First-principles data

As2SeS2 [Pna21] was studied in r²SCAN+D4, where its cell volume V equals 515.2 Å³, its number of atoms in the cell equals 20 and its volume per atom equals 25.76 Å³.
PtMgAs [#216] was studied in DFT-PBEsol, where its unit cell volume (12 atoms) equals 221.0 Å³ and its volume per atom equals 18.42 Å³.
Within PBE+D3, Ga2SeS [P-3m1] is found to have a unit cell volume of 189.7 Å³ and a number of atoms in the cell of 8.
Sr3PdP4 [Immm] was studied in DFT-PBEsol, where its volume of the conventional unit cell (16 atoms) equals 379.4 Å³.
Within DFT-r2SCAN, ScNaSi₂O₆ pyroxene is found to have a cell volume (Z = 4) of 456.0 Å³.
Within MACE-MPA-0 (machine-learned potential), Pb₄Se₃Te [#8] (remark: doubtful: the cells may differ in a second way, such as a distortion that only some of them made, so their differences needn't come from the stated change) is found to have a conventional cell volume of 509.0 Å³ and a number of formula units Z of 2.
Within rev-vdW-DF2, orthorhombic iodine is found to have a unit cell volume of 327.6 Å³, a number of atoms in the cell of 8 and a volume per atom of 40.96 Å³.
Within PET-OMat-S (machine-learned potential), PdRuSi₄ [#166] is found to have a unit cell volume (hexagonal axes) of 281.9 Å³ and a number of formula units Z of 3.
2H-copper gallium oxide was studied in rev-vdW-DF2, where its volume of the unit cell equals 91.07 Å³ and its number of atoms in the cell equals 8.
Sc₄As₃S [#65] was studied in DFT-r2SCAN, where its unit cell volume (Z = 2) equals 317.3 Å³.
Within DFT-PBEsol, AuBaO₂ [#12] is found to have a unit-cell volume of 281.3 Å³, a number of formula units Z of 4 and a volume per atom of 17.58 Å³.
RuNiZr₂ [#26] was studied in DFT-HSE06, where its volume of the conventional unit cell (Z = 2) equals 137.0 Å³.